Calculations on TaNb intermetallic [P4/mmm, tetragonal] with DFT-PBE yield a magnetization M of 0.00 μB/atom.